Simulation summary

According to r²SCAN+U, the (10-14) surface of NiSnF6 (space group R-3) (ending in half a plane of F over half a plane of F and NiSnF2) has a sphere-integrated magnetisation of the outermost nickel atoms of 1.70 μB. According to r2SCAN, Y2HfAlN (space group P4/mmm, no. 123) has a D(EF) with spin-orbit interaction of 0.68 per eV per atom and an E_coh with spin-orbit coupling of 5.45 eV per atom. According to r2SCAN, TiWO4(111) (space group P21/c, no. 14) has an electron work function of 5.10 eV. At the r2SCAN level, CdC4O4 (space group I4/mcm, no. 140) shows a cell volume per atom of 10.8 A^3/atom. At the LDA level, D019 MoCo3 shows a density of states within about 0.2 eV of the Fermi energy of 1.124 states/eV per atom and a maximum spin magnetic moment on a single atom of 0.001 μB. At the r2SCAN level, Zr2V3Al (space group R-3m, no. 166) (remark: metallic, and in good metals electrons carry most of the heat) shows a Pugh's ratio B/G of 2.14, a longitudinal sound velocity of 5.42 km/s, a transverse elastic wave velocity vt of 2.91 km/s, an average speed of sound of 3.25 km/s, a ΘD of 372 K and a minimum lattice thermal conductivity of 0.93 W m⁻¹ K⁻¹. According to r²SCAN+rVV10, Al(NO3)(SeO4)·7H2O (space group P-1, no. 2) has an electron effective mass at 3° from the normal to the ac plane of 4.5 m0 and an electron mass 2° off the a-axis of 26 m0. At the r2SCAN level, Lu2MgS4 (space group Fd-3m) shows an EFG asymmetry parameter η at the S site of 0.00, a S quadrupolar coupling magnitude of 4.48 MHz and a highest pure quadrupole resonance frequency of sulfur of 2.24 MHz.